Computed values

Q: What does DFT-r2SCAN give for α-AlLiO6Si2?
A: The volume of the conventional unit cell is 389.6 Å³ and the number of atoms in the cell is 40.

Q: What does PET-OMat-S (machine-learned potential) give for Ag4Al3GaTe8 (space group Cm, no. 8)?
A: The volume of the conventional unit cell is 1022 Å³ and the number of formula units Z is 2.

Task: estimate the DFT-r2SCAN result for AlPd2Sr (space group R-3m, no. 166).
Answer: volume of the conventional unit cell (hexagonal axes) 265.4 Å³ and number of atoms in the cell 12

Q: What does DFT-PBEsol give for ClFSr (space group P6_3/mmc, no. 194)?
A: The volume of the conventional unit cell (6 atoms) is 121.0 Å³.

Q: What does DFT-PBEsol give for HfO6Pb2Sn (space group Amm2, no. 38)?
A: The volume of the conventional unit cell is 277.2 Å³ and the number of atoms in the cell is 20.

Task: estimate the PET-OMat-S (machine-learned potential) result for GeSi2 (space group Imma, no. 74).
Answer: volume of the conventional unit cell 256.7 Å³ and number of atoms in the cell 12

Q: What does DFT-r2SCAN give for Fe3GaN4 (space group P-43m, no. 215)?
A: The volume of the conventional unit cell (Z = 1) is 79.67 Å³ and the volume per atom is 9.959 Å³.

Q: What does PBEsol+D3(BJ) give for anti-K2NiF4-type As2Ca4O?
A: The volume of the conventional unit cell is 298.5 Å³ and the number of atoms in the cell is 14.

Task: estimate the PET-OMat-S (machine-learned potential) result for Cd2PbS3 (space group P6_3mc, no. 186).
Answer: volume of the conventional unit cell 350.2 Å³ and number of atoms in the cell 12

Q: What does DFT-PBEsol give for Ge2NiPd2Pt (space group P-4m2, no. 115)?
A: The volume of the conventional unit cell is 86.75 Å³ and the number of formula units Z is 1.

Task: estimate the LDA+U result for Li8O8SnZr (space group Amm2, no. 38).
Answer: volume of the conventional unit cell 369.3 Å³ and number of atoms in the cell 36

Q: What does DFT-PBEsol give for Sn5C7Si4 (space group P3m1)?
A: The volume of the conventional unit cell (16 atoms) is 233.4 Å³ and the volume per atom is 14.59 Å³.